First-principles data

CoSnSi2 (space group P-3m1) / r2SCAN meta-GGA / volume of the unit cell: 1296 Å³ / number of atoms in the cell: 80
monoclinic intermetallic Mn2Pd3Au4 (space group C2/m) / r2SCAN meta-GGA / unit cell volume (18 atoms): 288.7 Å³ / volume per atom: 16.04 Å³
CuGe2As3 (space group Cc) / r2SCAN meta-GGA / cell volume (Z = 4): 527.0 Å³
rhombohedral CdS2Se2Sn3 (space group R-3m) / MACE-MPA-0 (machine-learned potential) / cell volume V (hexagonal axes): 604.8 Å³ / number of atoms in the cell: 24
hexagonal WSnS4 (tungsten tin sulfide) (space group P-6m2) / rev-vdW-DF2 / cell volume V: 120.3 Å³ / number of formula units Z: 1
monoclinic GeHfIn2O7 (space group Cm) / DFT-LDA / conventional cell volume: 300.7 Å³ / number of formula units Z: 2 / volume per atom: 13.67 Å³
monoclinic LiMnOsO6 (lithium manganese osmium oxide) (space group C2) / r2SCAN meta-GGA / unit cell volume (18 atoms): 209.9 Å³
cubic intermetallic Mn2CoGa (space group F-43m) / MS-PBEl / conventional cell volume (16 atoms): 204.3 Å³
YAlO3 (space group R-3c) / DFT (PBE) / unit cell volume (hexagonal axes, 30 atoms): 311.8 Å³
tI32-BaGe3 / MACE-MPA-0 (machine-learned potential) / unit-cell volume: 813.8 Å³ / number of formula units Z: 8
trigonal Cd3HgS3Te (space group P3m1) / r2SCAN meta-GGA / volume of the conventional unit cell: 223.3 Å³ / number of atoms in the cell: 8
orthorhombic Mn2C (manganese carbide) (space group Pnnm) / r2SCAN meta-GGA / unit cell volume (6 atoms): 63.39 Å³
tetragonal Ge4Si3Sn (space group I-42m) / r2SCAN meta-GGA / unit cell volume: 366.8 Å³ / number of formula units Z: 2
rhombohedral ordered PbS0.5Se0.5 (space group R-3m) / optB88-vdW / unit cell volume (hexagonal axes): 338.3 Å³ / number of atoms in the cell: 12
orthorhombic neodymium gallate (NdGaO3) (space group Pnma) / revTPSS / unit cell volume (Z = 4): 233.6 Å³
orthorhombic hafnium silicate (HfSiO4) (space group Cmmm) / MACE-MPA-0 (machine-learned potential) / volume of the unit cell (12 atoms): 122.3 Å³
orthorhombic CaMgGe (calcium magnesium germanide) (space group Pnma) / MACE-MPA-0+D3(BJ) (machine-learned potential) / unit cell volume (12 atoms): 267.5 Å³ / volume per atom: 22.29 Å³
monoclinic NaGaAs (sodium gallium arsenide) (space group C2/m) / DFT-LDA / unit cell volume (12 atoms): 266.9 Å³
PdIn2 (space group R-3m) / r2SCAN meta-GGA / unit cell volume (hexagonal axes): 187.7 Å³ / number of formula units Z: 3 / volume per atom: 20.85 Å³
Sr2InTaO6 (space group I4/m) / DFT (PBEsol) / conventional cell volume (20 atoms): 265.5 Å³ / volume per atom: 13.28 Å³
tetragonal calcium hydride (CaH2) (space group P42/mnm) / PET-MAD-S 1.6 (machine-learned potential) / conventional cell volume (Z = 2): 94.28 Å³
monoclinic BiTiS2 (bismuth titanium sulfide) (space group P2/c) / r2SCAN meta-GGA / volume of the unit cell: 176.2 Å³ / number of atoms in the cell: 8 / volume per atom: 22.03 Å³
tetragonal ScTaTi2P2 (scandium tantalum titanium phosphide) (space group I4mm) / optB88-vdW / cell volume (Z = 2): 188.6 Å³
monoclinic NaScTi2O6 (sodium scandium titanium oxide) (space group C2/c) / r2SCAN meta-GGA / volume of the unit cell (Z = 4): 532.0 Å³
monoclinic ordered In0.5Ga0.5S (space group P21/m) / PET-OMAD-S (machine-learned potential) / unit-cell volume (8 atoms): 213.9 Å³ / volume per atom: 26.74 Å³
monoclinic GeSb4SnTe8 (space group Cm) / PET-OMAD-S (machine-learned potential) / cell volume V: 892.5 Å³ / number of formula units Z: 2
tetragonal intermetallic BaSr2Ca3 (space group P4/mmm) / r2SCAN meta-GGA / volume of the unit cell: 306.7 Å³ / number of formula units Z: 1
orthorhombic intermetallic La2Cu2Mg (space group Immm) / DFT (PBEsol) / unit cell volume: 229.5 Å³ / number of atoms in the cell: 10
orthorhombic AlF5Ge (space group Immm) / r2SCAN meta-GGA / unit cell volume: 186.2 Å³ / number of formula units Z: 2
rhombohedral Be2HgZn2Se5 (beryllium mercury zinc selenide) (space group R3m) / SevenNet-l3i5 (machine-learned potential) / cell volume V (hexagonal axes, 30 atoms): 672.2 Å³
TaNbCoSi2 (space group Imm2) / HSE06 hybrid DFT / volume of the conventional unit cell: 138.0 Å³ / number of formula units Z: 2 / volume per atom: 13.80 Å³
Cs3Sc7Zr3S15 (space group Cm) / r2SCAN meta-GGA / conventional cell volume (Z = 2): 1365 Å³